Calculated properties

CdSb2F8 [C2/c], carriers: electrons
functional: hybrid DFT (HSE06)
me* (HSE06, lightest direction): 0.603 mₑ
HSE06 electron effective mass along the heaviest direction: 1.70 mₑ
assured HSE06 electron DOS effective mass: 1.00 mₑ
HSE06 conduction-band complexity factor: 1.1
assured electron complexity factor (HSE06): 1.1
min[E_CB2(k) − E_CB1(k)] for k near the CBM (HSE06): 0.18 eV